First-principles data

r²SCAN+rVV10 with HSE06 band edges gives the CaNb2O6 (110)/La2Si2O7 (011) heterointerface a valence-band edge of CaNb2O6 above that of La2Si2O7 of -1.32 eV and a conduction-band edge of CaNb2O6 above that of La2Si2O7 of -2.99 eV.
r²SCAN+rVV10 with HSE06 band edges predicts that the KI (110)/B6As (10-11) heterointerface has a valence-band edge of KI above that of B6As of -0.69 eV and a conduction-band edge of KI above that of B6As of 0.63 eV.
r²SCAN+rVV10 with HSE06 band edges predicts that Fm-3m MgS(100) on I41/a CaZnF4(001) has a valence-band edge of MgS above that of CaZnF4 of 3.39 eV and a conduction-band edge of MgS above that of CaZnF4 of -0.601 eV.
r²SCAN+rVV10 with HSE06 band edges predicts that the Mg3Nb6O11 (0001)/Cu2O (111) heterointerface has a valence-band edge of Mg3Nb6O11 above that of Cu2O of 0.824 eV and a conduction-band edge of Mg3Nb6O11 above that of Cu2O of 0.0538 eV.
r²SCAN+rVV10 with HSE06 band edges predicts that the hexagonal CdS (10-10)/Ge (111) heterointerface has a valence-band edge of CdS above that of Ge of -2.07 eV and a conduction-band edge of CdS above that of Ge of -0.55 eV. When the interface of Ge with CdS is measured, the valence band offset is 1.75 eV (in size, amorphous Ge on cleaved CdS, photoemission) and the conduction band offset is 0 eV (in size, amorphous Ge on cleaved CdS, photoemission).
r²SCAN+rVV10 with HSE06 band edges gives the VS4 (11-1)/BaAgSb (11-20) heterointerface a valence-band edge of VS4 above that of BaAgSb of -0.943 eV and a conduction-band edge of VS4 above that of BaAgSb of 0.261 eV.
r²SCAN+rVV10 with HSE06 band edges predicts that the GeF2 (011)/InGaSb2 (100) [zincblende (110)] heterointerface has a valence-band edge of GeF2 above that of InGaSb2 of -2.88 eV and a conduction-band edge of GeF2 above that of InGaSb2 of 2.14 eV.
r²SCAN+rVV10 with HSE06 band edges predicts that the AlSb (110)/CuInTe2 (110) heterointerface has a valence-band edge of AlSb above that of CuInTe2 of -0.06 eV and a conduction-band edge of AlSb above that of CuInTe2 of 0.67 eV.
r²SCAN+rVV10 with HSE06 band edges predicts that I41/amd HfSiO4(100) on Imma Zn2SnO4(001) [spinel (100)] has a valence-band edge of HfSiO4 above that of Zn2SnO4 of -2.00 eV and a conduction-band edge of HfSiO4 above that of Zn2SnO4 of 2.47 eV.
r²SCAN+rVV10 with HSE06 band edges gives the LaGaO3 (100)/Sr2Nb2O7 (010) heterointerface a valence-band edge of LaGaO3 above that of Sr2Nb2O7 of 0.770 eV and a conduction-band edge of LaGaO3 above that of Sr2Nb2O7 of 2.22 eV.
r²SCAN+rVV10 with HSE06 band edges gives the Cu2ZnGeS4 (001)/SnO (001) heterointerface a valence-band edge of Cu2ZnGeS4 above that of SnO of -0.37 eV and a conduction-band edge of Cu2ZnGeS4 above that of SnO of 1.05 eV.
r²SCAN+rVV10 with HSE06 band edges gives F-43m BAs(111)A on F-43m BeS(111)B, fit 2 a valence-band edge of BAs above that of BeS of 2.97 eV and a conduction-band edge of BAs above that of BeS of 0.642 eV.